Computed values

Q: What does r2SCAN give for LaAu11Zn [C2/m]?
A: The nearest neighbours (Au–Zn) is 2.63 Å, the nearest neighbours (Au–Au) is 2.76 Å and the nearest neighbours (La–Au) is 3.28 Å.

Q: What does r2SCAN give for BaMg2PtAg [I4mm]?
A: The nearest neighbours (Mg–Pt) is 2.69 Å, the nearest neighbours (Pt–Ag) is 2.84 Å and the nearest neighbours (Ba–Pt) is 3.46 Å.

Q: What does r2SCAN give for PdS₂O₇ [P2₁/c]?
A: The nearest neighbours (S–O) is 1.42 Å and the nearest neighbours (Pd–O) is 2.01 Å.

Q: What does r2SCAN give for thallium bismuth niobium oxide (TlBi₂NbO₆) [R3]?
A: The nearest neighbours (Nb–O) is 1.97 Å, the nearest neighbours (Bi–O) is 2.11 Å and the nearest neighbours (Tl–O) is 2.66 Å.

Task: estimate the r2SCAN result for La₆Mg₂₃Ru intermetallic [Fm3̄m].
Answer: nearest neighbours (La–Ru) 2.87 Å and nearest neighbours (Mg–Mg) 2.99 Å

Q: What does r2SCAN give for cerium protactinium oxide (CePaO₄) [R3̄m]?
A: The nearest neighbours (Pa–O) is 2.19 Å and the nearest neighbours (Ce–O) is 2.45 Å.

Task: estimate the r2SCAN result for potassium cadmium vanadium oxide (KCd₄V₃O₁₂) [Cc].
Answer: nearest neighbours (V–O) 1.68 Å, nearest neighbours (Cd–O) 2.21 Å and nearest neighbours (K–O) 2.66 Å

Q: What does r2SCAN give for NdCdTl intermetallic [P6₃/mmc]?
A: The nearest neighbours (Cd–Tl) is 2.86 Å and the nearest neighbours (Nd–Cd) is 3.43 Å.

Q: What does r2SCAN give for calcium bismuth iridium oxide (Ca₂BiIrO₈) [Cmmm]?
A: The nearest neighbours (Ir–O) is 1.79 Å, the nearest neighbours (Bi–O) is 2.02 Å and the nearest neighbours (Ca–O) is 2.22 Å.

Q: What does r2SCAN+rVV10 give for potassium yttrium selenide (KYSe₂) [R3̄m]?
A: The nearest neighbours (Y–Se) is 2.88 Å and the nearest neighbours (K–Se) is 3.27 Å.

Q: What does r2SCAN give for LaNiRuGa₂ intermetallic [I4̄m2]?
A: The nearest neighbours (Ni–Ga) is 2.42 Å, the nearest neighbours (Ru–Ga) is 2.42 Å and the nearest neighbours (La–Ga) is 3.29 Å.

Q: What does r2SCAN+U give for Rb2KPuF6 [C2/m]?
A: The nearest neighbours (Pu–F) is 2.28 Å, the nearest neighbours (K–F) is 2.59 Å and the nearest neighbours (Rb–F) is 2.78 Å.

Task: estimate the r2SCAN+U result for strontium chromium fluoride (Sr₅Cr₃F₁₉) [P1].
Answer: nearest neighbours (Cr–F) 1.87 Å and nearest neighbours (Sr–F) 2.34 Å

Task: estimate the r2SCAN result for Mg₅Rh intermetallic [C2/m].
Answer: nearest neighbours (Mg–Rh) 2.66 Å and nearest neighbours (Mg–Mg) 2.96 Å

Task: estimate the r2SCAN+rVV10 result for GeSb2Te4 [Pbam].
Answer: nearest neighbours (Sb–Te) 2.78 Å and nearest neighbours (Ge–Te) 2.92 Å

Q: What does r2SCAN+rVV10 give for Ba₂OS [R3̄m]?
A: The nearest neighbours (Ba–O) is 2.84 Å and the nearest neighbours (Ba–S) is 3.11 Å.

Task: estimate the r2SCAN result for Sm2(SeO3)3 [P-1].
Answer: nearest neighbours (Se–O) 1.65 Å and nearest neighbours (Sm–O) 2.33 Å

Task: estimate the r2SCAN+rVV10 result for UO₂I [Cmcm].
Answer: nearest neighbours (U–O) 2.06 Å and nearest neighbours (U–I) 3.17 Å

Q: What does r2SCAN give for Hf2RhGe2 [P4/mbm]?
A: The nearest neighbours (Rh–Ge) is 2.48 Å and the nearest neighbours (Hf–Ge) is 2.72 Å.

Q: What does r2SCAN+U give for Sn5W8O22 [P63/m]?
A: The nearest neighbours (W–O) is 1.81 Å and the nearest neighbours (Sn–O) is 2.10 Å.

Q: What does r2SCAN+U give for lithium calcium neptunium oxide (LiCaNp₂O₈) [Cm]?
A: The nearest neighbours (Np–O) is 1.86 Å, the nearest neighbours (Li–O) is 2.15 Å and the nearest neighbours (Ca–O) is 2.27 Å.

Task: estimate the r2SCAN result for K3Hg11 [Immm].
Answer: nearest neighbours (Hg–Hg) 2.96 Å and nearest neighbours (K–Hg) 3.54 Å

Q: What does r2SCAN+U give for lanthanum manganese americium oxide (LaMn₂AmO₆) [Pmc2₁]?
A: The nearest neighbours (Mn–O) is 1.92 Å, the nearest neighbours (Am–O) is 2.35 Å and the nearest neighbours (La–O) is 2.42 Å.

Q: What does r2SCAN give for lithium gold nitride (Li₁₀AuN₃) [P6̄m2]?
A: The nearest neighbours (Li–N) is 1.91 Å and the nearest neighbours (Li–Au) is 2.85 Å.

Task: estimate the r2SCAN+U result for perovskite KCuF3 [I4/mcm].
Answer: nearest neighbours (Cu–F) 1.88 Å and nearest neighbours (K–F) 2.85 Å

Task: estimate the r2SCAN result for gadolinium ruthenium oxide (Gd₄Ru₆O₁₉) [I23].
Answer: nearest neighbours (Ru–O) 1.95 Å and nearest neighbours (Gd–O) 2.40 Å

Task: estimate the r2SCAN+rVV10 result for C6H7NO3S [P21/c].
Answer: nearest neighbours (H–N) 1.03 Å, nearest neighbours (C–H) 1.08 Å, nearest neighbours (C–C) 1.38 Å and nearest neighbours (O–S) 1.46 Å

Task: estimate the r2SCAN result for actinium plutonium nitride (AcPu₂N₄) [Fd3̄m].
Answer: nearest neighbours (Pu–N) 2.31 Å and nearest neighbours (Ac–N) 2.51 Å

Task: estimate the r2SCAN+rVV10 result for KAg2BiCl6 [R3].
Answer: nearest neighbours (Ag–Cl) 2.65 Å, nearest neighbours (Bi–Cl) 2.69 Å and nearest neighbours (K–Cl) 3.04 Å

Q: What does r2SCAN give for bismuth uranium nitride (BiU₂N₂) [I4/mmm]?
A: The nearest neighbours (U–N) is 2.26 Å and the nearest neighbours (Bi–U) is 3.45 Å.

Task: estimate the r2SCAN+rVV10 result for CuNd₃GeSe₇ [P6₃].
Answer: nearest neighbours (Ge–Se) 2.32 Å, nearest neighbours (Cu–Se) 2.37 Å and nearest neighbours (Nd–Se) 2.93 Å

Task: estimate the r2SCAN result for layered perovskite Ti₃La₂Li₂O₁₀.
Answer: nearest neighbours (Ti–O) 1.77 Å, nearest neighbours (Li–O) 2.03 Å and nearest neighbours (La–O) 2.53 Å